DFT results

## SrZr0.5Ti0.5O3/BiInO3 interface on SrZr0.5Ti0.5O3(001)
a dielectric-dependent hybrid+SOC results
valence band offset of SrZr0.5Ti0.5O3 with respect to BiInO3: -1.052 eV
calculated energy gap of SrZr0.5Ti0.5O3: 4.598 eV
calculated energy gap of BiInO3: 3.564 eV

## Na2ReCl6 (space group R-3)
r2SCAN+rVV10 results
effective mass of electrons in the (001) plane: 6.5 m0
electron mass parallel to the c-axis: 5.7 m0

## VS2 (space group P63mc)
r2SCAN+rVV10 results
unit-cell edge length a: 3.251 Å
length of lattice vector c: 11.69 Å
mass density: 3.571 g/cm³
⟨d_NN⟩: 2.356 Å

## TiNi4GeO8 (space group F-43m)
r2SCAN+U results
shear modulus: 80.6 GPa
Young's modulus E: 213 GPa
Poisson's ratio: 0.32
mass density: 5.62 g/cm³
inverse volume compressibility: 201 GPa
universal elastic anisotropy index: 0.04